Computed values

We ran DFT-r2SCAN on V4SiSe8 (F-43m, cubic) and found that its volume is 21 Å³ per atom. We ran r2SCAN + SOC on electrons in rock-salt ScN (Fm-3m) (remark: The undoped crystal's own electrons and holes change the coefficient by 10 μV/K or more up to 10¹⁹ per cm³ at 600 K and up to 10¹⁹ at 900 K, and the second set's often at heavier doping and lower temperature too. Those values hang on the gap, and on giving electrons and holes the same relaxation time. r2SCAN usually makes a gap too narrow. HSE06 gives these bands a gap of 0.91 eV) and found that its Seebeck coefficient at 300 K (doping 1e+18 per cm³) is -451 μV/K, its Seebeck coefficient at 300 K (doping 1e+19 per cm³) is -259 μV/K, its Seebeck coefficient at 300 K (doping 1e+20 per cm³) is -96 μV/K and its Seebeck coefficient at 300 K (doping 1e+21 per cm³) is -24 μV/K. We ran DFT-PBEsol on intermetallic Mg6Pt5Ag (P2/m, monoclinic) and found that its density of states within about 0.4 eV of the Fermi level is 0.245 states/eV per atom, its shear modulus (Hill average) is 61.02 GPa, its Young's modulus (Hill average) is 157.3 GPa, its Poisson's ratio (Hill average) is 0.289, its longitudinal speed of sound in a polycrystal is 4.350 km/s and its transverse speed of sound in a polycrystal is 2.370 km/s. We ran DFT-HSE06 on BeCdGeS3O (P1, triclinic) ((010) in-plane biaxial strain of +2%) and found that its theoretical band gap is 2.9 eV. We ran DFT-r2SCAN on ordered Ga0.25Al0.75As (P-43m, cubic) and found that its vibrational free energy (50 K) is 42 meV/atom, its vibrational free energy (100 K) is 39 meV/atom, its vibrational free energy (200 K) is 24 meV/atom, its vibrational free energy (298 K) is 0.0 meV/atom, its vibrational free energy (600 K) is -116 meV/atom and its vibrational free energy (1000 K) is -328 meV/atom. When Ti4InBiN2 (titanium indium bismuth nitride) (P-6m2, hexagonal) is calculated with DFT-r2SCAN, the wavelength (dip in reflectance) is 530 nm and the reflectance (dip in reflectance) is 51 %. When NaScSeTe (R3m, rhombohedral) is calculated with DFT-PBEsol, the mean electron mass is 0.59 electron masses. When intermetallic V5Au (Cmmm, orthorhombic) is calculated with SevenNet-0 (machine-learned potential), the lowest optical phonon at the zone centre (negative if imaginary) is 66.09 cm⁻¹. When intermetallic SrZn2MgGa (I4mm, tetragonal) is calculated with DFT-PBEsol (remark: doubtful: the cell is unstable against strain in DFT), the elastic constant C11 is 87.77 GPa, the elastic constant C12 is 10.95 GPa, the elastic constant C13 is 37.77 GPa, the elastic constant C33 is 65.17 GPa and the elastic constant C44 is -112.2 GPa. We ran DFT-r2SCAN on intermetallic HoCuAl(0001) (P-62m, hexagonal) (Cu2Al3-terminated, with Ho3Cu beneath) and found that its work function is 4.4 eV. We ran TM on TaTiW2 (P4/mmm) (1 + 1 superlattice) and found that its theoretical band gap is 0.0 eV. When La2CoF8 (lanthanum cobalt fluoride) (C2/m, monoclinic) is calculated with r2SCAN+U shifted to the HSE06 gap, the onset of direct absorption at 1 per μm is 5.99 eV, the theoretical onset above band gap is 0.96 eV, the onset of direct absorption at 10 per μm is 8.61 eV, the direct absorption at 589 nm is 0.00 per μm and the efficiency of an ideal solar cell 0.5 μm thick by direct absorption is 0.0 %. We ran r2SCANh on Rb4Hf4Ge3O16 (Pc, monoclinic) (remark: without LO-TO splitting) and found that its top optical phonon is 858 cm⁻¹. When Gd2PdAl4Si2 (gadolinium palladium aluminum silicide) (I4/mmm, tetragonal) is calculated with DFT-PBEsol, the energy of formation is -0.7 eV per atom. We ran r2SCAN+U on rhombohedral double perovskite Sr2CrOsO6 and found that its mean phonon frequency (Sr) is 133 cm-1, its mean phonon frequency (Cr) is 306 cm-1, its mean phonon frequency (Os) is 203 cm-1 and its mean phonon frequency (O) is 422 cm-1. We ran r2SCAN+rVV10 on SrAg2GeS4 (Pmn2_1, orthorhombic) and found that its hole mass (along b) is 0.45 m_e, its hole mass (along a) is 1.8 m_e and its hole mass (along c) is 2.2 m_e.